Calculated properties

formula  symmetry  system  method  lowest q = 0 optical phonon frequency ν_opt (minus sign if imaginary) [cm^-1]
PbCdBr₂I₂  C2/m, #12  -  rVV10  29.64
Na₄H₂O₂BrCl  Pm, #6  -3% uniaxial strain along [010], other dimensions held  PBEsol  64.70